According to DFT-r2SCAN, Cu1 In1 Sn1 (space group P42/mmc, No. 131) (on the lattice of AuInSn) has a ρλ figure of merit for c-axis transport of 10.99 10⁻¹⁶ Ω m². At the DFT-PBEsol level, GaBNSb (space group P3m1) (+3.6% biaxial strain in the (0001) plane, other dimensions held) (remark: doubtful) shows a ρλ figure of merit for c-axis transport of 75.65 10⁻¹⁶ Ω m². At the DFT-PBEsol level, TiPd2Cu (space group I4/mmm) (on the lattice of HfPd2Cu) shows a ρλ figure of merit for c-axis transport of 10.79 10⁻¹⁶ Ω m².